| Crystal | Symmetry | Functional | Result |
|---|---|---|---|
| ordered Zr0.5Ti0.5O2 | P21 | SevenNet-0 (machine-learned potential) | unit cell volume (12 atoms) 133.2 Å³ |
| N4O2Zr9 | P-3c1 | r²SCAN | unit cell volume 433.2 Å³; number of atoms in the cell 30 |
| Mg2Cd8S6TeSe3 | Pm | PET-OMAD-S (machine-learned potential) | volume of the conventional unit cell 524.8 Å³; number of atoms in the cell 20; volume per atom 26.24 Å³ |
| rock salt SY | Fm-3m | LDA | unit cell volume 158.3 Å³; number of formula units Z 4 |
| CdSe2Sn | R-3m | r²SCAN | cell volume V (hexagonal axes, 12 atoms) 302.8 Å³ |
| Li2ZrS3 | C2/m | GGA-PBE | cell volume (Z = 4) 435.6 Å³; volume per atom 18.15 Å³ |
| As3CuHfTi | Pmm2 | PET-OMat-S (machine-learned potential) | volume of the unit cell (6 atoms) 103.9 Å³ |
| MoSe8SnTa2 | P2/m | r2SCAN+rVV10 | volume of the conventional unit cell (Z = 1) 276.7 Å³ |
| AsGaRh5 | P4/mmm | PET-OMat-S (machine-learned potential) | volume of the conventional unit cell 104.5 Å³; number of atoms in the cell 7 |
| Bi3Pd2Sr | C2/m | r2SCAN+rVV10 | volume of the conventional unit cell (Z = 4) 627.1 Å³ |
| LiNbO2S | Cc | SevenNet-0 (machine-learned potential) | unit-cell volume (Z = 4) 280.2 Å³; volume per atom 14.01 Å³ |
| MnFePtAl | F-43m | r²SCAN | volume of the unit cell (Z = 4) 218.4 Å³ |
| C3Nb2V2 | C2/m | PET-MAD-S 1.6 (machine-learned potential) | unit-cell volume (Z = 2) 158.7 Å³ |
| CdFeCl4 | C2/m | rev-vdW-DF2 | cell volume V 273.9 Å³; number of atoms in the cell 12; volume per atom 22.82 Å³ |
| CdLaPb | P-62m | r²SCAN | unit-cell volume 265.2 Å³; number of atoms in the cell 9; volume per atom 29.47 Å³ |
| Ca2O5Rh | Pna21 | r²SCAN | unit cell volume (32 atoms) 393.0 Å³ |
| I6TiZn | R-3 | PET-MAD-S 1.6 (machine-learned potential) | volume of the conventional unit cell (hexagonal axes, Z = 3) 811.3 Å³ |
| LaPbSbTh | R3m | r²SCAN | unit cell volume (hexagonal axes) 415.1 Å³; number of atoms in the cell 12 |
| ScHfSi2 | Amm2 | r²SCAN | cell volume (Z = 2) 139.0 Å³ |
| PdAl4Si | I41/amd | r²SCAN | conventional cell volume 416.8 Å³; number of atoms in the cell 24 |
| Hg2PbS4Zn | R3m | HSE | cell volume V (hexagonal axes, Z = 3) 634.0 Å³ |
| GaSb-I | - | LDA | cell volume 222.2 Å³; number of formula units Z 4; volume per atom 27.78 Å³ |
| Al5W | P6322 | PET-OMAD-S (machine-learned potential) | volume of the conventional unit cell (12 atoms) 181.4 Å³; volume per atom 15.11 Å³ |
| PtSr2Zn | R3m | r2SCAN+rVV10 | unit cell volume (hexagonal axes) 389.8 Å³; number of formula units Z 3; volume per atom 32.48 Å³ |
| Mg4SeTe3 | I-42m | GGA-PBEsol | cell volume V 502.4 Å³; number of formula units Z 2 |
| Ru2Te3 | R-3 | SevenNet-0 (machine-learned potential) | cell volume (hexagonal axes) 688.9 Å³; number of atoms in the cell 30 |
| cubic GeTe | Fm-3m | LDA | unit cell volume (8 atoms) 201.0 Å³ |
| Y6Cu4AgAu | I4/mmm | GAM | cell volume 553.6 Å³; number of atoms in the cell 24; volume per atom 23.06 Å³ |
| Ge2NiPt3Si2 | Pm | PET-OMat-S (machine-learned potential) | volume of the conventional unit cell (Z = 1) 122.5 Å³; volume per atom 15.32 Å³ |
| CaZn2P2 | P-3m1 | HSE | unit cell volume 96.40 Å³; number of formula units Z 1; volume per atom 19.28 Å³ |
| Ge2Hf3Nb3Si | P-62m | GGA-PBEsol | conventional cell volume (Z = 1) 159.1 Å³; volume per atom 17.68 Å³ |
| AsIrS3 | Pnma | HSE06+D3 | volume of the unit cell (20 atoms) 349.8 Å³; volume per atom 17.49 Å³ |